When NbHg3F6 (P-31m) is calculated with r²SCAN+rVV10, the solar absorptivity of the opaque material is 35 %, the hyperbolic bandwidth is 3.42 eV and the mean interband ε″ (800–2500 nm) is 0.43.
When Ti6GeBi2 (P-62m) is calculated with r2SCAN meta-GGA, the EFG tensor eigenvalue Vzz for Ge is -5.82 ×10²¹ V/m², the quadrupole asymmetry parameter for germanium is 0.00, the Ge quadrupolar coupling magnitude is 27.6 MHz, the highest Ge NQR frequency is 4.60 MHz, the EFG tensor eigenvalue Vzz for Bi is 9.99 ×10²¹ V/m² and the quadrupole asymmetry parameter for bismuth is 0.00.